Computed values

Task: estimate the r²SCAN result for inverse Heusler Ti₂CoSi (on the lattice of Ti2CoGa).
Answer: mean distance to the nearest neighbour 2.638 Å and mean distance from the Si site to its 8 nearest neighbours 2.638 Å

Q: What does r²SCAN give for LaMg₃ (111) [Fm3̄m] (Mg-terminated, with Mg and Mg beneath)?
A: The work function is 2.82 eV.

Q: What does r2SCAN shifted to the HSE06 gap give for Sr₂Cu₂ZnO₂Se₂ [I4/mmm]?
A: The theoretical onset above band gap is 0.08 eV, the onset of direct absorption at 10 per μm is 3.56 eV, the direct absorption at 589 nm is 1.4 per μm and the efficiency of an ideal solar cell 0.5 μm thick by direct absorption is 20.0 %.

Task: estimate the r²SCAN result for V₁₂CrGa₃ [Pmmm].
Answer: states at the Fermi level 0.80 per eV per atom

Q: What does r2SCAN+rVV10 with HSE06 band edges give for the Co_Cu defect in Cu₃Ga₃Te₄Se₂ [C2] (site 4c at 0.13 0.51 0.38, in the growth that favours it most) (remark: further charges may be stable)?
A: The formation energy with Fermi level in mid gap is 0.43 eV.

Q: What does HSE give for TiMoS2Te2 [P-6m2] (remark: doubtful: it includes the strain energy of another functional's geometry)?
A: The formation energy is -0.65 eV per atom.

Q: What does r2SCAN+rVV10 give for C₁₀H₁₁BrN₃O₃Re [P1̄]?
A: The hole mass (at 16° from [111]) is 10 m_e, the hole mass (at 20° from [1−1−1]) is 14 m_e and the hole mass (at 23° from [01−1]) is 30 m_e.

Task: estimate the LDA result for CrNi5C2N2 [Cm].
Answer: theoretical band gap 0.00 eV

Task: estimate the HSE06 + spin-orbit coupling result for the AlAs₀.₅₆₂₅P₀.₂₅Sb₀.₁₈₇₅/Ge heterojunction on a (110) Ge substrate (remark: this method failed a lab check: barrier for electrons).
Answer: electron barrier from the first layer into the second 0.104 eV

Q: What does r2SCAN+rVV10 give for FrLiHgPo2 [Cmme]?
A: The energy above hull is 0.0 meV/atom, the density is 7.31 g/cm³ and the formation energy with spin-orbit coupling is -0.665 eV/atom.

Task: estimate the r2SCAN+rVV10 result for amorphous indium magnesium oxide (In₀.₇₂Mg₀.₂₈O₁.₃₆) (remark: a learned potential made the glass; this method failed its lab check; its conductivities tend to be low).
Answer: Allen-Feldman thermal conductivity (600 K) 0.920 W/(m K)

Q: What does TPSS give for Cr₂CN [Pmma] (remark: doubtful: it includes the strain energy of another functional's geometry)?
A: The energy relative to the P-6m2 order is 6.849 meV/atom.

Q: What does r²SCAN give for Ti2NbAl3 [Cmmm]?
A: The mean Bader basin volume (Ti) is 12.2 Å³, the mean Bader basin volume (Nb) is 20.1 Å³ and the mean Bader basin volume (Al) is 17.6 Å³.

Q: What does r2SCAN+rVV10 give for Pnma GeSe(100) on I4/mmm Li2CN2(101)?
A: The work of separation is 0.35 J/m², the shortest distance across is 2.86 Å and the interface dipole is 0.43 eV.

Task: estimate the optB88-vdW result for RbFeIrAs₂ [I4̄m2].
Answer: theoretical band gap 0.00 eV

Task: estimate the rVV10 result for Na₂ThCl₆ [P3̄1m].
Answer: volume 28.2 Å³ per atom

Task: estimate the r2SCAN+rVV10 result for Cs₃AcSb₂O₆ [P3̄m1].
Answer: electrons per atom (filled shells, Sb 5s) 1.3, band centre from the valence band top (filled shells, Sb 5s) -6.25 eV, electrons per atom (filled shells, Sb 5p) 1.8, band centre from the valence band top (filled shells, Sb 5p) -2.79 eV, electrons per atom (filled shells, O 2p) 5.0 and band centre from the valence band top (filled shells, O 2p) -1.86 eV

Q: What does MACE-MPA-0 (machine-learned potential) give for Nb6FeBi2 [P-62m]?
A: The bulk modulus is 166 GPa.

Q: What does r2SCAN + spin-orbit coupling give for V₂CrGa [P4₂/mmc]?
A: The orbital moments (spins along [110], V) is -0.017 μB.

Task: estimate the r2SCAN+U result for Cu₅Sc₂AlF₂₄ [P2/m].
Answer: shear modulus 40 GPa and Young's modulus 99 GPa

Q: What does r2SCAN shifted to the HSE06 gap give for BaSi(AsO₄)₂ [C2/m]?
A: The onset of direct absorption at 1 per μm is 5.94 eV, the theoretical onset above band gap is 0.31 eV, the onset of direct absorption at 10 per μm is 7.04 eV, the direct absorption at 589 nm is 0.00 per μm and the efficiency of an ideal solar cell 0.5 μm thick by direct absorption is 0.0 %.

Q: What does r²SCAN give for Na₃Ca₂TaO₆ [Fddd] (at 600 K)?
A: The lattice thermal conductivity is 2.3 W/(m K), the isotopically pure lattice thermal conductivity is 2.3 W/(m K), the lattice thermal conductivity in 100 nm grains is 1.9 W/(m K), the lattice thermal diffusivity is 0.74 mm²/s, the isochoric heat capacity is 3.09 MJ/(m³ K) and the heat capacity weighted anharmonic linewidth percent of frequency is 5.2.

Q: What does r²SCAN give for Sc₂AlN [C2/c]?
A: The plasma frequency is 2.25 eV, the rms Fermi velocity is 3.14 ×10⁵ m/s, the resistivity times mean free path is 32.6 ×10⁻¹⁶ Ω m², the lowest plasma frequency is 1.19 eV, the highest plasma frequency is 2.65 eV and the resistivity times mean free path along best axis is 24.1 ×10⁻¹⁶ Ω m².

Q: What does r2SCAN+rVV10 give for Rb2TcI6 [Fm-3m]?
A: The mean spins with what they induce (Tc) is 3 μB.